{"compound": "BaZnSnAs2", "space_group": "P-3m1", "method": "r²SCAN", "unit cell volume [Å³]": 280.2, "number of atoms in the cell": 10}
{"compound": "rhombohedral intermetallic Nb₂Cr₃Co", "space_group": "R-3m, rhombohedral", "method": "HSE03", "unit cell volume (hexagonal axes) [Å³]": 237.2, "number of formula units Z": 3}
{"compound": "trigonal In₄Se₃S", "space_group": "P3m1, trigonal", "method": "PBE+D3(BJ)", "unit cell volume [Å³]": 227.5, "number of formula units Z": 1}
{"compound": "SrZn", "space_group": "R-3m", "method": "HSE", "unit cell volume (hexagonal axes, Z = 6) [Å³]": 428.4, "volume per atom [Å³]": 35.70}
{"compound": "WC-type NbN", "space_group": "P-6m2", "method": "GGA-PBE", "unit cell volume (Z = 1) [Å³]": 21.86}
{"compound": "VSn3O8", "space_group": "Immm", "method": "MACE-MPA-0 (machine-learned potential)", "unit cell volume [Å³]": 287.8, "number of formula units Z": 2, "volume per atom [Å³]": 11.99}
{"compound": "bcc SF6", "space_group": "Im-3m", "method": "rev-vdW-DF2", "unit cell volume [Å³]": 201.7, "number of atoms in the cell": 14, "volume per atom [Å³]": 14.41}
{"compound": "tetragonal ordered Cd₀.₅Hg₀.₅S", "space_group": "P-4m2, tetragonal", "method": "PET-MAD-S 1.6 (machine-learned potential)", "unit cell volume [Å³]": 103.1, "number of atoms in the cell": 4}
{"compound": "MgZn3O2S2", "space_group": "Pmm2", "method": "HSE", "unit cell volume [Å³]": 108.5, "number of formula units Z": 1}
{"compound": "tetragonal barium copper arsenide Ba₂Cu₆As₅", "space_group": "I4/mmm, tetragonal", "method": "r²SCAN", "unit cell volume [Å³]": 510.1, "number of atoms in the cell": 26, "volume per atom [Å³]": 19.62}
{"compound": "LiGdSiO4", "space_group": "Pnma", "method": "r²SCAN", "unit cell volume (28 atoms) [Å³]": 320.3}
{"compound": "tetragonal BaCaAsF", "space_group": "P4/nmm, tetragonal", "method": "r²SCAN", "unit cell volume [Å³]": 214.2, "number of formula units Z": 2}